Computed values

compound; space group; method; unit cell volume (20 atoms) [Å³]
Fe3O3(BO3); P63/m; HSE06 hybrid DFT; 208.0